Pb2Ga2ZrLa in Amm2, orthorhombic by PET-OMat-S (machine-learned potential) => unit cell volume 309.2 Å³, number of formula units Z 2
BeZnMgO3 in P21, monoclinic by DFT-r2SCAN => cell volume V 118.0 Å³, number of atoms in the cell 12
CrVH2 in C2/m, monoclinic by DFT-r2SCAN => cell volume 65.28 Å³, number of formula units Z 2
PuK3Rb2O6 in C2/m, monoclinic by r²SCAN+U => conventional cell volume (Z = 2) 459.1 Å³
Pb5C4Ge in R3m by r²SCAN+rVV10 => unit-cell volume (hexagonal axes, 30 atoms) 622.2 Å³, volume per atom 20.74 Å³
Ti3Ge3Sb2S in P21/m, monoclinic by DFT-r2SCAN => unit cell volume (Z = 2) 322.2 Å³
TaMnPbO5 in Pbam, orthorhombic by DFT-r2SCAN => unit cell volume (Z = 4) 426.2 Å³
BiSb2Te3 in P-3m1, trigonal by rev-vdW-DF2 => unit cell volume (12 atoms) 399.2 Å³
TaVO4 in Cmc21, orthorhombic by PET-OMat-S (machine-learned potential) => unit cell volume 300.3 Å³, number of atoms in the cell 24, volume per atom 12.51 Å³
InSc3N4 in I4/mmm, tetragonal by DFT-r2SCAN => unit cell volume 188.6 Å³, number of atoms in the cell 16
TaNiCo4 in F-43m by PET-OMat-S (machine-learned potential) => conventional cell volume (24 atoms) 286.9 Å³
Ca2ScSbO6 in P21/c by DFT-r2SCAN => unit cell volume (Z = 2) 243.4 Å³
MoTiBa3O8 in R3m, rhombohedral by DFT-PBEsol => conventional cell volume (hexagonal axes) 643.1 Å³, number of formula units Z 3
RhGe4 in P3121, trigonal by DFT-HSE06 => conventional cell volume (15 atoms) 259.3 Å³
Co5Pd in P-6m2, hexagonal by DFT (LDA) => volume of the unit cell (6 atoms) 65.25 Å³, volume per atom 10.87 Å³
TiMn2O6 in P1, triclinic by r²SCAN+rVV10 => conventional cell volume (Z = 2) 173.0 Å³, volume per atom 9.610 Å³
Zn2MoTa2 in P4/mbm, tetragonal by DFT-PBEsol => cell volume 154.5 Å³, number of atoms in the cell 10
AlB2-type hafnium diboride by DFT-PBEsol => volume of the conventional unit cell (3 atoms) 29.20 Å³
ZnSnN2 (zinc tin nitride) in R-3m, rhombohedral by DFT-HSE06 => unit-cell volume (hexagonal axes, 12 atoms) 133.9 Å³
Mg3Cd3Zn4Sn2 in I4/mmm by r²SCAN+rVV10 => unit cell volume (24 atoms) 468.4 Å³
diamond cubic Si in Fd-3m by GFN1-xTB (tight binding) => unit cell volume 175.9 Å³, number of atoms in the cell 8, volume per atom 21.98 Å³
Ag4AlGa3S8 in C2 by DFT-HSE06 => cell volume 691.8 Å³, number of formula units Z 2
Co4Cu in R-3m by SevenNet-0 (machine-learned potential) => volume of the conventional unit cell (hexagonal axes, Z = 3) 166.0 Å³
Fe2ScDy2 in P4/mbm, tetragonal by DFT-PBE => conventional cell volume (10 atoms) 210.6 Å³, volume per atom 21.06 Å³